Computed values

| formula | space group | method | remark | magnetic moment [μB/formula unit] |
|---|---|---|---|---|
| orthorhombic BaNb2O6 | C2221 | r²SCAN | - | 0.00 |
| Ni3V2 | Cmcm | HSE06 | other calculations of this phase find no net moment | 3.46 |
| BeI12Y6 | R-3 | r²SCAN | - | 0.00 |
| MnMo2Ru4Sn | P4/mmm | r²SCAN | - | 5.15 |
| InPr2Zn | Fm-3m | r²SCAN | 4f moments left out | 0.00 |
| SZr | P63/mmc | r²SCAN | - | 0.00 |
| Al4N5Y | P21 | r²SCAN | - | 0.00 |
| B3O6Tb | Ibam | PBE | 4f moments left out | 0.00 |